Computed values

We ran PBE on YPt2Ga2 (No. 139) and found that its cell volume (10 atoms) is 184.0 Å³ and its volume per atom is 18.40 Å³. We ran rev-vdW-DF2 on C5N4 (No. 161) and found that its cell volume (hexagonal axes, 54 atoms) is 756.5 Å³. We ran r2SCAN on wurtzite InN (P63mc) and found that its cell volume (Z = 2) is 62.56 Å³ and its volume per atom is 15.64 Å³. We ran PBEsol on Ba2LaTaO6 (No. 148) and found that its cell volume (hexagonal axes) is 475.7 Å³, its number of atoms in the cell is 30 and its volume per atom is 15.86 Å³. When Hf2SSeTe2 (Imm2) is calculated with MACE-MPA-0 (machine-learned potential), the cell volume is 348.3 Å³ and the number of formula units Z is 2. We ran r2SCAN on Ti3Nb3Ge2Si (No. 189) and found that its cell volume is 146.1 Å³ and its number of atoms in the cell is 9. When AuCuCd2Pb2 (No. 22) is calculated with PBE, the cell volume is 555.2 Å³ and the number of formula units Z is 4. When HgSiBi2 (No. 156) is calculated with PBE, the cell volume is 144.7 Å³ and the number of formula units Z is 1. We ran r2SCAN+rVV10 on Cs2NaVS4 (No. 11) and found that its cell volume is 481.0 Å³ and its number of atoms in the cell is 16. We ran PBE on MgAgCd2 (No. 225) and found that its cell volume (16 atoms) is 322.9 Å³. We ran SevenNet-0 (machine-learned potential) on PbSiC2 (R3m) and found that its cell volume (hexagonal axes) is 173.6 Å³, its number of formula units Z is 3 and its volume per atom is 14.46 Å³. We ran PET-OMAD-S (machine-learned potential) on Rb3NaI8 (No. 8) and found that its cell volume is 1120 Å³, its number of formula units Z is 2 and its volume per atom is 46.68 Å³.